1. yttrium orthotantalate [I4<sub>1</sub>/amd]: DFT-PBEsol Θ<sub>D</sub> (elastic) 355.0 K
2. Ba<sub>2</sub>SnPbO<sub>6</sub> [Fm-3m]: PBE0 calculated smallest valence-to-conduction band gap at the same k-point 1.452 eV
3. LiMg2MnO4 [C2/c]: DFT-PBE calculated VBM–CBM gap 0.77 eV
4. BaB<sub>2</sub>O<sub>3</sub>F<sub>2</sub> [P321]: DFT (r2SCAN) ρ 4.71 g/cm3, energy relative to competing phases 55 meV per atom, cohesive energy per atom 6.24 eV/atom